Simulation summary

Na3Ba5Pt (I4mm) by DFT-r2SCAN → conventional cell volume 912.4 Å³, number of formula units Z 2
Sc₃Pb (Pm3̄m) by DFT-PBEsol → conventional cell volume 90.68 Å³, number of formula units Z 1